Simulation summary

Ti$_{3}$Zn$_{2}$Al$_{2}$ (space group Cmmm); r2SCAN meta-GGA; mean Bader charge on titanium atoms 0.92 e; mean Bader charge on zinc atoms -0.88 e; mean Bader charge on aluminum atoms -0.50 e
LaNiSn$_{2}$ (space group Cmcm); r2SCAN meta-GGA; averaged La self-IFC 80 N/m; averaged Ni self-IFC 111 N/m; averaged Sn self-IFC 124 N/m
Rb$_{2}$AgAuBr$_{6}$ (space group I4/mmm); r2SCAN+rVV10; minimum Au–Br interatomic distance 2.49 Å; minimum Ag–Br interatomic distance 2.53 Å; minimum Rb–Br interatomic distance 3.77 Å
HfPdGa2 (space group Cmcm); r2SCAN meta-GGA; density of states at the Fermi level 0.42 per eV per atom
SrCuScS$_{3}$ (space group Cmcm), Zr incorporated on the Sc sublattice; r2SCAN with HSE06 band edges (remark: further charges may be stable); zero-phonon line for hole capture in charge state 0 1.56 eV; Franck-Condon shift d$_{FC}$ for capture of a hole by a center of charge 0 0.31 eV; mean energy of the phonons coupled to hole capture by a centre of charge 0 31 meV; S (Huang–Rhys, lower bound) for h⁺ capture at q = 0 9.9; classical hole capture barrier from the configuration coordinate diagram (initial charge 0) 1.26 eV; peak emission energy E$_{em}$ for hole capture at charge 0 (if radiative) 1.25 eV
MnInAlF$_{6}$ (space group P312); r2SCAN+U; magnetisation μ$_{0M}$ 0.40 T
C$_{7}$H$_{7}$ClN$_{4}$ (space group P2$_{1}$/c); r2SCAN+rVV10; ⟨V$_{Bader}$⟩(C) 9.3 Å^3; ⟨V$_{Bader}$⟩(H) 4.9 Å^3; ⟨V$_{Bader}$⟩(N) 16.3 Å^3; ⟨V$_{Bader}$⟩(Cl) 36.1 Å^3
K2UZr2Te6 (space group C2/m); r2SCAN+rVV10; magnitude of the spin contribution to the uranium magnetic moment in the presence of SOC 2.43 μB; magnitude of the spin contribution to the zirconium magnetic moment in the presence of SOC 0.37 μB
Ba$_{3}$Mg$_{2}$Au$_{4}$Zn$_{2}$ (space group P-3m1); r2SCAN meta-GGA; mean Bader charge on barium atoms 1.27 e; mean Bader charge on magnesium atoms 1.41 e; mean Bader charge on gold atoms -1.63 e; mean Bader charge on zinc atoms -0.06 e
BaPtRhO6 (space group P312); r2SCAN meta-GGA; phonon contribution to the Helmholtz free energy (T = 50 K) 64 meV/atom; phonon contribution to the Helmholtz free energy (T = 100 K) 61 meV/atom; phonon contribution to the Helmholtz free energy (T = 200 K) 50 meV/atom; phonon contribution to the Helmholtz free energy (T = 298 K) 31 meV/atom; phonon contribution to the Helmholtz free energy (T = 600 K) -62 meV/atom; phonon contribution to the Helmholtz free energy (T = 1000 K) -242 meV/atom
CaVF$_{4}$ (space group I4$_{1}$md); r2SCAN+U; ratio of bulk modulus to shear modulus 3.54; P-wave velocity V$_{P}$ 6.02 km s⁻¹; S-wave velocity V$_{S}$ 2.73 km s⁻¹; average sound velocity 3.08 km s⁻¹; T$_{Debye}$ 379 K; minimal lattice thermal conductivity (k$_{min}$) 1.1 W/mK
bismuth indate (BiInO$_{3}$) (space group Pna2$_{1}$), valence-band holes; HSE06 + SOC; maximum S²σ/τ at room temperature 25 ×10¹⁰ W/(m K² s); maximum S²σ/τ at 600 K 32 ×10¹⁰ W/(m K² s); maximum S²σ/τ at 900 K 31 ×10¹⁰ W/(m K² s)
lanthanum oxyselenide (La$_{2}$O$_{2}$Se) (space group P6$_{3}$/mmc), at T = 600 K; r2SCAN meta-GGA; force from third-order IFCs as % of that from second-order IFCs at classical thermal displacements 21; percent of heat-carrying phonon scattering due to four-phonon processes 9; percentage contribution of tunneling to thermal conductivity 5
C$_{4}$H$_{16}$Cl$_{4}$CuN$_{2}$O$_{2}$ (space group C2/c); r2SCAN+rVV10; onset of opposite-spin states below the top of the valence band 0.08 eV; energy of the other spin channel's band edge above the conduction band minimum 3.95 eV
BaRhSi (space group P4/nmm); r2SCAN+rVV10; Ba-site field-gradient asymmetry parameter 0.00; Rh-site field-gradient asymmetry parameter 0.00; Si-site field-gradient asymmetry parameter 0.00
HfTi$_{2}$Ni$_{4}$Sb$_{4}$ (space group I-42m); r2SCAN meta-GGA; u$_{rms}$ of Sb along c at 298 K 0.067 Å; square root of the mean-square displacement (MSD) of Sb along an axis normal to c at 298 K 0.069 Å